DFT results

crystal; space group; method; remark; result
Al4CuPt; Cmme, No. 67; EAM (force field); doubtful: it relaxed to a cell whose proportions differ from the given one's by over 8%; "unit-cell volume 394.8 Å³; number of atoms in the cell 24"
CrNi2Al3; P4/mmm; PET-OMat-S (machine-learned potential); not the ground state; "unit cell volume 75.61 Å³; number of atoms in the cell 6"
LaAsSe; P4/nmm, No. 129; r2SCAN+rVV10; -; "volume of the conventional unit cell 150.9 Å³; number of formula units Z 2; volume per atom 25.15 Å³"
SnTiPb2O6; P4/mmm, No. 123; r²SCAN; -; "unit-cell volume 129.3 Å³; number of atoms in the cell 10"
Nb4B2SnAs; P-6m2, No. 187; SevenNet-l3i5 (machine-learned potential); -; "conventional cell volume 126.5 Å³; number of formula units Z 1"
AuScTe2; R3m, No. 160; rMS-RPBEl; -; "cell volume (hexagonal axes) 351.9 Å³; number of formula units Z 3"
Zn7SrO8; P3m1, No. 156; rigid-ion Morse (force field); -; "volume of the unit cell 203.0 Å³; number of atoms in the cell 16"
Ti5Si3; P63/mcm; PBE+D3; -; unit cell volume (Z = 2) 237.3 Å³
Ni2EuSi; Pnma, No. 62; PBE+U; -; "unit cell volume 263.5 Å³; number of atoms in the cell 16"
Mg2PN3; Cmc21; r²SCAN; -; "unit cell volume 257.2 Å³; number of formula units Z 4"
ZrBi2Ag2O4Se2; I4/mmm, No. 139; r²SCAN; -; unit cell volume (Z = 2) 366.0 Å³
MgHg2Cd2Te5; I-4m2; r2SCAN+rVV10; -; "volume of the conventional unit cell 688.0 Å³; number of formula units Z 2"
GeBrI; C2/m, No. 12; rVV10; -; "unit cell volume (Z = 4) 399.6 Å³; volume per atom 33.30 Å³"
Hf3N; P6322; PBEsol; -; volume of the unit cell (8 atoms) 136.0 Å³
SrBa; Fd-3m, No. 227; r²SCAN; -; "cell volume 961.9 Å³; number of formula units Z 8; volume per atom 60.12 Å³"
Ru3Ir3W2; P-3m1, No. 164; HSE06; -; "cell volume V 224.2 Å³; number of atoms in the cell 16"